Computed values

crystal & symmetry & lab value & theory & remark & result \\
\hline
Ga$_2$Cr & #123 & - & r2SCAN meta-GGA & - & energy above hull 37 meV/atom; cohesive energy 3.13 eV/atom; states at Fermi level 0.50 per eV per atom; unenhanced Sommerfeld coefficient 3.51 mJ/(mol K²); density 6.18 g/cm³ \\
BaTi2F10 & C2/c & - & r2SCAN meta-GGA & - & vibrational entropy (50 K) 31 J/(mol K); vibrational entropy (100 K) 95 J/(mol K); vibrational entropy (200 K) 216 J/(mol K); vibrational entropy (298 K) 313 J/(mol K); vibrational entropy (600 K) 515 J/(mol K); vibrational entropy (1000 K) 675 J/(mol K) \\
Ni$_3$In$_2$As & #166 & - & PBEsol+DMFT & - & electronic heat capacity coefficient γ 7.638 mJ/(mol K²) \\
hexagonal titanium diboride (TiB2) & - & Sommerfeld coefficient 1.401 mJ/(mol K²) & PBEsol+DMFT at 600 K with a fixed double counting & - & magnetic ions' share of the states at the poorer edge of the gap by DMFT, taken as 0 if there is no gap or a wide band sets it 0.00 %; electronic heat capacity coefficient by DMFT 1.098 mJ/(mol K²) \\
cubic PbVO3 & Pm-3m & - & PBEsol+DMFT & - & electronic heat capacity coefficient γ 8.175 mJ/(mol K²) \\
Sb-doped Pt$_7$Zn$_{12}$ (Sb on 7/24 Zn sites) & - & - & r2SCAN meta-GGA & it fails the test of stability & volume change on forming from the elements -2.82 %; heat of formation -0.3820 eV/atom; energy above competing phases 0.1631 eV/atom \\
CsTlI4 & P2_1/c, No. 14 & - & r²SCAN+rVV10 & - & vibrational entropy (50 K) 119.4 J/(mol K); vibrational entropy (100 K) 207.0 J/(mol K); vibrational entropy (200 K) 305.4 J/(mol K); vibrational entropy (298 K) 364.2 J/(mol K); vibrational entropy (600 K) 468.0 J/(mol K); vibrational entropy (1000 K) 544.2 J/(mol K) \\
Pt$_3$NiSi$_8$ & #221 & - & r2SCAN meta-GGA & - & mean linear thermal expansion coefficient at 300 K 9.360 10⁻⁶/K; mean Grüneisen parameter at 300 K 1.858; heat capacity at constant pressure at 300 K 270.4 J/(mol K); entropy at 298.15 K 310.9 J/(mol K) \\
Ni$_9$PrSi$_2$ & #141 & - & r2SCAN meta-GGA & - & energy above hull 0.0 meV/atom; states at Fermi level 0.58 per eV per atom; unenhanced Sommerfeld coefficient 16.4 mJ/(mol K²); density 8.22 g/cm³ \\
CuRh$_3$Ni$_4$ & #139 & - & r2SCAN meta-GGA & - & energy above hull 41 meV/atom; cohesive energy 4.81 eV/atom; states at Fermi level 0.80 per eV per atom; unenhanced Sommerfeld coefficient 15.12 mJ/(mol K²); density 10.4 g/cm³ \\
NiFe$_3$La$_2$ & #166 & - & r2SCAN meta-GGA & - & energy above hull 238 meV/atom; cohesive energy 4.29 eV/atom; states at Fermi level 1.11 per eV per atom; unenhanced Sommerfeld coefficient 15.66 mJ/(mol K²); density 7.84 g/cm³ \\
RhCoFe$_2$ & #123 & - & r2SCAN meta-GGA & - & energy above hull 36 meV/atom; cohesive energy 5.07 eV/atom; states at Fermi level 0.63 per eV per atom; unenhanced Sommerfeld coefficient 5.96 mJ/(mol K²); density 9.05 g/cm³ \\
Sn$_{12}$Ni$_4$Y & #204 & - & r2SCAN meta-GGA & - & energy above hull 64 meV/atom; cohesive energy 3.79 eV/atom; states at Fermi level 0.36 per eV per atom; unenhanced Sommerfeld coefficient 14.4 mJ/(mol K²); density 7.58 g/cm³; formation energy with spin-orbit coupling -0.151 eV/atom \\
beta-B2O3 & Cmc21 & B2O3 (phase not stated): heat capacity 62.93 J/(mol K) (298 K) & r2SCAN meta-GGA & - & isochoric heat capacity (50 K) 1.0 J/(mol K); isochoric heat capacity (100 K) 9.0 J/(mol K); isochoric heat capacity (200 K) 32.5 J/(mol K); isochoric heat capacity (298 K) 55.5 J/(mol K); isochoric heat capacity (600 K) 95.5 J/(mol K); isochoric heat capacity (1000 K) 112.5 J/(mol K) \\
Rh$_5$Fe$_2$V & #55 & - & r2SCAN meta-GGA & - & energy above hull 90 meV/atom; cohesive energy 5.39 eV/atom; states at Fermi level 0.46 per eV per atom; unenhanced Sommerfeld coefficient 8.64 mJ/(mol K²); density 10.34 g/cm³ \\
PtRh$_4$Ti$_5$ & #123 & - & r2SCAN meta-GGA & - & energy above hull 30 meV/atom; cohesive energy 5.91 eV/atom; states at Fermi level 0.79 per eV per atom; unenhanced Sommerfeld coefficient 18.7 mJ/(mol K²); density 9.42 g/cm³; formation energy with spin-orbit coupling -0.819 eV/atom \\